DFT results

When C on O's site in Cu2WO4 in P-1 (site 2i at 0.13 0.66 0.6) is calculated with HSE06 hybrid DFT, the trap level E_t − E_v (+1/0) is 0.34 eV, the trap depth E_c − E_t (+1/0) is 2.00 eV, the trap level E_t − E_v (0/-1) is 0.56 eV, the trap depth E_c − E_t (0/-1) is 1.78 eV, the trap level E_t − E_v (-1/-2) is 1.67 eV and the trap depth E_c − E_t (-1/-2) is 0.66 eV. We ran HSE06 hybrid DFT on Ga on Se's site in β-Ga2Se3 in Cc (site 4a at 0.13 0.41 0.36) (remark: further charges may be stable) and found that its trap level E_t − E_v (+3/+1) is 0.24 eV, its trap depth E_c − E_t (+3/+1) is 1.87 eV, its trap level E_t − E_v (+1/0) is 1.45 eV, its trap depth E_c − E_t (+1/0) is 0.66 eV, its trap level E_t − E_v (0/-1) is 1.51 eV and its trap depth E_c − E_t (0/-1) is 0.59 eV. When F_S in orpiment (arsenious sulfide) (Wyckoff 4e, x = 0.06, y = 0.71, z = 0.12) is calculated with HSE06 hybrid DFT, the trap level E_t − E_v (+1/0) is 1.38 eV, the trap depth E_c − E_t (+1/0) is 1.34 eV, the trap level E_t − E_v (0/-1) is 2.05 eV and the trap depth E_c − E_t (0/-1) is 0.67 eV. We ran HSE06 hybrid DFT on Ge_Ti in glassy O₀.₆Sr₀.₂Ti₀.₂ (average over sites) (remark: this method failed its lab check; a learned potential made the glass) and found that its trap level E_t − E_v (0/-2) is 4.00 eV and its trap depth E_c − E_t (0/-2) is 0.81 eV. We ran r2SCAN meta-GGA on the Cl_Te-Cl_Te associate in cubic zinc telluride in F4̄3m (remark: the host may rearrange around Cl_Te–Cl_Te(0)) and found that its trap level E_t − E_v (+2/0) is 0.93 eV. We ran r2SCAN with HSE06 band edges on O_Sb in cubic DyPtSb in F4̄3m (remark: 4f levels left out) and found that its trap level E_t − E_v (0/-1) is 0.24 eV and its trap depth E_c − E_t (0/-1) is 0.53 eV. When Oᵢ in kieserite (MgSO₄·H₂O) is calculated with HSE06 hybrid DFT, the trap level E_t − E_v (-1/-2) is 4.35 eV and the trap depth E_c − E_t (-1/-2) is 3.32 eV. When V_O in double perovskite Sr₂CaMoO₆ (Wyckoff 4e, x = 0.36, y = 0.23, z = 0.05) is calculated with r2SCAN with HSE06 band edges (remark: further charges may be stable), the trap level E_t − E_v (+2/+1) is 2.65 eV and the trap depth E_c − E_t (+2/+1) is 1.13 eV. We ran HSE06 hybrid DFT on Al_Ti in monoclinic RbTi₂Br₉ in P2/c (remark: further charges may be stable) and found that its trap level E_t − E_v (0/-1) is 0.80 eV and its trap depth E_c − E_t (0/-1) is 1.89 eV. We ran r2SCAN with HSE06 band edges on In_Cd in tetragonal CdZnSi₂P₄ in I4̄ and found that its trap level E_t − E_v (+1/0) is 2.09 eV and its trap depth E_c − E_t (+1/0) is 0.04 eV. We ran r2SCAN with HSE06 band edges on V_O in triclinic La₂W₂O₉ (lattice site 2i, frac. coords [0.18, 0.53, 0.9]) (remark: further charges may be stable) and found that its trap level E_t − E_v (+2/+1) is 3.46 eV and its trap depth E_c − E_t (+2/+1) is 1.02 eV. When Hᵢ in tetragonal ZnIn₂SnP₄ in I4̄2m is calculated with r2SCAN with HSE06 band edges, the trap level E_t − E_v (+1/-1) is 1.18 eV and the trap depth E_c − E_t (+1/-1) is 0.28 eV.